DFT results

| formula | space group | theory | remark | total magnetic moment per formula unit [μB] |
|---|---|---|---|---|
| Cu2FeMgN | P4/mmm, no. 123 | TM | - | 0.00 |
| In3Ni5Mg2 | R-3m, no. 166 | r2SCAN meta-GGA | - | 0.00 |
| NpLu6O12 | R-3, no. 148 | r2SCAN meta-GGA | - | 1.00 |
| Ruddlesden-Popper Ti2Ca3O7 | - | HSE06 hybrid DFT | - | 0.00 |
| Cu6CsO8 | C2/m, no. 12 | r2SCAN meta-GGA | the magnetic order is undecided | 1.00 |
| PuS | Pm-3m, no. 221 | HSEsol | another spin order may be lower | 5.90 |
| BiCaI | P21/m, no. 11 | optB88-vdW | - | 0.00 |
| Mn3B10 | P2/m, no. 10 | r2SCAN meta-GGA | the magnetic order is undecided | 0.68 |
| BiRh | P6/mmm, no. 191 | rev-vdW-DF2 | - | 0.00 |
| ReEuBa2O6 | Fm-3m, no. 225 | DFT (PBEsol) | not the ground state | 6.88 |
| CrLi3Cs2Te4 | P21/m, no. 11 | r2SCAN meta-GGA | - | 3.0 |
| Sc5CoS4 | I4/m, no. 87 | r2SCAN meta-GGA | - | 0.00 |